Calculated properties

[r2SCAN meta-GGA] Y6In3O2 (I4/mmm): unit-cell volume = 541.5 Å³, number of formula units Z = 2
[r2SCAN meta-GGA] Mg₂Ga (P-62c): unit-cell volume (18 atoms) = 354.4 Å³
[SCAN] CASN (CaAlSiN₃) (Cc): unit-cell volume = 278.9 Å³, number of formula units Z = 4
[r2SCAN meta-GGA] Cu₂Be₂O₅ (P1): unit-cell volume (Z = 8) = 696.2 Å³
[HSE06 hybrid DFT] Co₄PtAl₅ (P4/mmm): unit-cell volume = 117.7 Å³, number of atoms in the cell = 10
[DFT (PBEsol)] monoclinic zinc tungstate: unit-cell volume = 130.8 Å³, number of atoms in the cell = 12
[PET-MAD-S 1.6 (machine-learned potential)] InGaAl₃P₅ (Imm2): unit-cell volume = 428.6 Å³, number of atoms in the cell = 20
[PET-OMat-S (machine-learned potential)] EuZn2Si2 (Fmmm): unit-cell volume = 371.3 Å³, number of formula units Z = 4
[PET-MAD-S 1.6 (machine-learned potential)] ZrZn₃ (I4/mmm): unit-cell volume (Z = 4) = 261.8 Å³, volume per atom = 16.36 Å³
[MACE-MPA-0 (machine-learned potential)] TiSnSe (P3m1): unit-cell volume (3 atoms) = 64.83 Å³
[r2SCAN meta-GGA] CoPdPAs (Pmm2): unit-cell volume = 116.0 Å³, number of atoms in the cell = 8, volume per atom = 14.50 Å³
[r2SCAN+rVV10] CaSnN2 (R-3m): unit-cell volume (hexagonal axes, 12 atoms) = 155.5 Å³
[DFT (PBEsol)] Sr₂RuPdZn (Imm2): unit-cell volume = 224.4 Å³, number of atoms in the cell = 10, volume per atom = 22.44 Å³
[MS-PBEl] Hf₂CrZn (P4/mmm): unit-cell volume = 68.34 Å³, number of atoms in the cell = 4
[DFT (PBEsol)] Ag₃TaS₃Te (R3m): unit-cell volume (hexagonal axes, Z = 3) = 653.9 Å³
[PET-OMAD-S (machine-learned potential)] Cs₃YBr₆ (Fm-3m): unit-cell volume (40 atoms) = 1798 Å³, volume per atom = 44.95 Å³
[r2SCAN+rVV10] Rb₂Nb₂O₅S (P4mm): unit-cell volume = 177.3 Å³, number of formula units Z = 1
[r2SCAN+D3(BJ)] Zn₂HgS₃ (P1): unit-cell volume (12 atoms) = 230.7 Å³
[PET-OMat-S (machine-learned potential)] Li₂IrMoO₆ (R-3): unit-cell volume (hexagonal axes) = 308.2 Å³, number of formula units Z = 3
[MACE-MPA-0+D3(BJ) (machine-learned potential)] CaNbSbO6 (Cm): unit-cell volume (18 atoms) = 253.2 Å³
[r2SCAN+rVV10] mercury(II) orthoborate (Hg₃(BO₃)₂) (P-1): unit-cell volume (Z = 1) = 160.6 Å³, volume per atom = 14.60 Å³
[DFT (PBEsol)] La₅NO₂Se₂S₂ (C2/m): unit-cell volume (48 atoms) = 1060 Å³, volume per atom = 22.08 Å³
[r2SCAN meta-GGA] CrMnPd₆ (P4/mmm): unit-cell volume (8 atoms) = 118.5 Å³
[PET-MAD-S 1.6 (machine-learned potential)] YSc₂In₂N₅ (R-3m): unit-cell volume (hexagonal axes, 30 atoms) = 372.9 Å³